Calculated properties

Task: estimate the DFT (r2SCAN) result for MgBeMo₃O₈ (space group P3m1, No. 156) (temperature: 300).
Answer: largest eigenvalue of κ_lat (r2SCAN, phonon BTE, T = 300 K) 20.10 W/(m·K), isotopically pure average lattice thermal conductivity at 300 K (r2SCAN, BTE) 19.07 W/(m·K), four-phonon scattering fraction for heat-carrying modes at 300 K from the Boltzmann transport equation with r2SCAN 2.1 %, MFP below which phonons contribute 50% of κ_lat at 300 K (r²SCAN, BTE) 85.9 nm, BTE-calculated LTC along the a axis at 300 K using r2SCAN 20.10 W/(m·K) and BTE-calculated b-direction phonon thermal conductivity κph at 300 K in r2SCAN 20.10 W/(m·K)

Task: estimate the DFT (r2SCAN) result for Sc₅Cu₂Te (space group I4/mcm, No. 140).
Answer: interstitial electron count per f.u. 0.29

Q: What does DFT (r2SCAN) give for the Sr₃CaO₄(010) surface (space group Cmmm, No. 65) (terminated by SrCaO₂ over Sr₂O₂, from the bulk band edges)?
A: The surface IP is 4.25 eV.

Q: What does DFT-PBEsol give for CsOsF₆ (space group R-3, No. 148) (+1.5% uniaxial strain along [1-100])?
A: The magnetic moment per atom is 0.38 μB/atom.

Task: estimate the DFT (r2SCAN) result for Sr₃HgIn (space group Cmcm, No. 63).
Answer: Im ε_inter at ħω = 0.5 eV 84, Im ε_inter at ħω = 0.75 eV 53, Im ε_inter at ħω = 1 eV 30, Im ε_inter at ħω = 1.25 eV 19, Im ε_inter at ħω = 1.5 eV 15 and Im ε_inter at ħω = 2 eV 7.9

Q: What does r2SCAN+rVV10 give for Y4BiSb2Se (space group P2/m)?
A: The density of states at the Fermi energy is 0.24 per eV per atom.

Task: estimate the DFT (r2SCAN) result for YRhPd₄ (space group Cmmm, No. 65).
Answer: G 62.7 GPa, E 166 GPa, Poisson's ratio σ 0.33, density 9.80 g/cc, bulk modulus B 160 GPa and universal anisotropic index 0.24

Q: What does a fit to the RPA's screening (on r2SCAN's bands) give for AlPO₄ (space group P3₂, No. 145)?
A: The range-separation parameter is 1.37 Å⁻¹.

Q: What does DFT (r2SCAN) give for Mg₂ScTaO₆ (space group R3, No. 146) (+0.75% biaxial strain in the (0001) plane)?
A: The V/N is 11.1 Å3/atom.

Q: What does DFT (r2SCAN) give for ScPdZn (space group P-62m)?
A: The bare plasma frequency ωpl is 3.52 eV, the square root of the mean-square Fermi velocity is 3.20 ×10⁵ m/s, the figure of merit ρ0λ is 14.0 ×10⁻¹⁶ Ω m², the plasma frequency along the direction where it is lowest is 3.21 eV, the largest principal value of ωp is 4.06 eV and the product of bulk resistivity and mean free path (ρ0λ) along the optimal axis is 12.0 ×10⁻¹⁶ Ω m².

Q: What does DFT (r2SCAN) give for monoclinic KGdW₂O₈?
A: The energy above hull (E_hull) is 6 meV/atom, the cohesive energy Ec is 6.37 eV/atom, the density is 7.14 g/cc and the SOC-corrected formation energy is -2.731 eV/atom.
In experiments on it, the density is 7.3 g/cm³ (monoclinic).

Q: What does DFT (r2SCAN) give for Sr₂MgIrO₆ (space group I4/m, No. 87)?
A: The C16 is 3.1 GPa.

Q: What does DFT-PBEsol give for Nb2VB4 (space group Immm)?
A: The formation energy from the elements is -0.79 eV/atom.

Q: What does r2SCAN+rVV10 give for Pb₃O₂(SO₄) (space group Cmcm, No. 63)?
A: The c-axis hole mass mh,c is 4.1 mₑ, the hole effective mass along b is 9.4 mₑ and the hole effective mass along [100] is 16 mₑ.

Q: What does DFT (r2SCAN) give for Sr₃Eu₃Mg₂Si₄O₁₆ (space group P2/c, No. 13)?
A: The density is 5.28 g/cc, the E_compound − E_competing phases is 1 meV/atom and the cohesive energy Ec is 6.07 eV/atom.

Q: What does r2SCAN+U+rVV10 give for Ni(NO₃)₂·6H₂O (space group P-1, No. 2)?
A: The EFG Vzz (Ni) is 1.63 ×10²¹ V/m², the η of the EFG at Ni is 0.26, the absolute value of the nuclear quadrupole coupling constant of nickel is 6.40 MHz and the highest NQR transition frequency for Ni is 3.24 MHz.

Task: estimate the r2SCAN+rVV10 result for Cs₃Ho₃NpS₈ (space group R-3m, No. 166).
Answer: valence-band effective DOS at 300 K 4.6e+19 per cm³, splitting between the top valence band and the next same-spin band 0.05 eV and magnitude of the VBM offset between spin channels 0.60 eV

Task: estimate the DFT (r2SCAN) result for Na5Dy4Si4O16F (space group I-4).
Answer: F 2p electron count per atom (filled states) 5.6 and fluorine 2p band centre (filled states only, valence band top at zero) -3.28 eV

Q: What does r2SCAN+rVV10 shifted to the HSE06 gap give for Cs₂Li₂CeS₄ (space group C2/m, No. 12)?
A: The calculated energy difference ΔE (absorption onset minus band gap) is 0.42 eV, the direct absorption edge (α = 10 μm⁻¹) is 2.97 eV, the direct optical absorption coefficient α at λ = 589 nm is 0.00 per μm and the theoretical maximum power conversion efficiency of a 0.5 μm thick solar cell from direct absorption is 10.3 %.

Q: What does r2SCAN+rVV10 give for Ba₃MgUS₆ (space group R-3c, No. 167) (at 600 K)?
A: The phonon frequency at which cumulative κ_lat reaches 50% of the total is 35 cm^-1 and the phonon frequency at which cumulative κ_lat reaches 90% of the total is 94 cm^-1.

Q: What does DFT (r2SCAN) give for W₄PtCuAl₁₀ (space group I4/mmm, No. 139)?
A: The formation energy from the elements is -0.17 eV/atom.

Q: What does r2SCAN+rVV10 with HSE06 band edges give for Pa-3 iron disulfide (100) on top of P-42₁m barium triselenide (001)?
A: The ΔEv (FeS₂ relative to BaSe₃) is 0.119 eV and the ΔEc (FeS₂ relative to BaSe₃) is 0.501 eV.

Q: What does HSE06 + SOC give for holes in Ga₂SiTe (space group I-42d, No. 122)?
A: The Seebeck coefficient at 300 K and a carrier concentration of 1e+18 cm⁻³ is 377 uV/K, the Seebeck coefficient at 300 K and a carrier concentration of 1e+19 cm⁻³ is 211 uV/K, the Seebeck coefficient at 300 K and a carrier concentration of 1e+20 cm⁻³ is 92 uV/K and the Seebeck coefficient at 300 K and a carrier concentration of 1e+21 cm⁻³ is 34 uV/K.

Q: What does AM05+SOC give for Zr₃Te (space group P4/mmm, No. 123) (remark: doubtful: it includes the strain energy of another functional's geometry)?
A: The formation energy from the elements is 0.25 eV/atom.

Q: What does hybrid DFT (HSE06) give for Co₂SbAs (space group Pmmn, No. 59)?
A: The size of the largest magnetic moment inside any cobalt atomic sphere is 1.48 Bohr magnetons.

Task: estimate the WC result for HfZnGa2 (space group C2/m).
Answer: density of states within about 0.4 eV of the Fermi energy 0.279 states/eV per atom

Q: What does r2SCAN+rVV10 with HSE06 band edges give for a S atom occupying a P lattice site in SrCaP₂ (space group P-62m, No. 189) (site 4h at 1/3 2/3 0.31, in the growth that favours it most)?
A: The formation energy E_f of the defect with charge +1 for a Fermi level at the top of the valence band is 1.40 eV, the formation energy E_f of the defect with charge 0 for a Fermi level at the top of the valence band is 1.54 eV and the formation energy E_f of the defect with charge -1 for a Fermi level at the top of the valence band is 1.89 eV.

Task: estimate the DFT (r2SCAN) result for the AgPtGaO₄(101) surface (space group Imma, No. 74) (terminated by Ag over 3 O, from the bulk band edges).
Answer: surface EA 5.16 eV

Task: estimate the r2SCAN+rVV10 result for the Tl₂HgSnSe₄(100) surface (space group I-42m, No. 121) (terminated by 2 Se over Tl₂HgSn).
Answer: specific surface energy 0.32 J/m2

Q: What does WC give for SrLa2ZrO6 (space group R3)?
A: The electron band mass is 0.61 mₑ.

Q: What does DFT (r2SCAN) give for Mg₃HgO₄ (space group Pm-3m, No. 221)?
A: The bulk elastic modulus is 154 GPa.

Q: What does r2SCAN+rVV10 with HSE06 band edges give for a PtSeTe/HfSSe heterobilayer (remark: unreliable, as it has next to no gap)?
A: The ΔEc (PtSeTe relative to HfSSe) is 0.964 eV.